Crystal & Symmetry & Functional & Calculated band gap [eV] \\
\hline
Pb2HfZrO6 & Fm-3m & HSE & 3.49 \\